Cu2MgTiS4 (space group I-42m) by r²SCAN => largest shear thickness coupling k2 0.8 %, largest clamped film e31f 0.25 C/m², largest harvesting figure 0.53 GPa